Simulation summary

| crystal | symmetry | method | E_hull [meV/atom] | crystal binding energy relative to isolated atoms [eV per atom] | DOS(E_F) [per eV per atom] | γ_band [mJ/(mol K²)] | density ρ [g/cm^3] | ΔH_f (incl. SOC) [eV per atom] |
|---|---|---|---|---|---|---|---|---|
| Gd3Pt2Tl3 | P-62m | DFT-r2SCAN | 0.0 | 4.52 | 0.52 | 9.84 | 12.59 | -0.820 |
| ZnZrHf₂N | Cmcm | DFT-r2SCAN | 3 | 5.92 | 0.68 | 8.00 | 10.59 | -0.987 |